| compound | space group | functional | result |
|---|---|---|---|
| MgZr4Ni4Cu2Pb4Sn | I-4 | r2SCAN+rVV10 | cell volume 602.2 Å³; number of formula units Z 2; volume per atom 18.82 Å³ |
| Cs3RbPb4Br12 | No. 229 | DFT-r2SCAN | conventional cell volume 1670 Å³; number of atoms in the cell 40 |
| Zr2Co3Ge4 | No. 64 | DFT-r2SCAN | cell volume (Z = 4) 521.3 Å³ |
| Sr4SSe3 | No. 123 | DFT-HSE06 | unit cell volume 240.0 Å³; number of formula units Z 1 |
| InGaV2O8 | No. 2 | DFT-PBEsol | cell volume V 248.6 Å³; number of formula units Z 2; volume per atom 10.36 Å³ |
| NdB6 | No. 221 | rev-vdW-DF2 | unit-cell volume 70.14 Å³; number of atoms in the cell 7 |
| MnPdPtAl | No. 216 | DFT-r2SCAN | unit cell volume (Z = 4) 233.6 Å³ |
| Mg2AgAlSe4 | No. 121 | DFT-PBEsol | cell volume 401.4 Å³; number of atoms in the cell 16 |
| B3 ZnO | - | DFT-PBE | unit-cell volume (8 atoms) 98.57 Å³; volume per atom 12.32 Å³ |
| CdAlSiAs3 | C2221 | HSEsol | conventional cell volume 551.8 Å³; number of formula units Z 4 |
| HgThSe2 | No. 166 | r2SCAN+rVV10 | cell volume V (hexagonal axes, 12 atoms) 415.2 Å³; volume per atom 34.60 Å³ |
| Pb2HgO3 | No. 15 | r2SCAN+rVV10 | conventional cell volume 475.9 Å³; number of formula units Z 4 |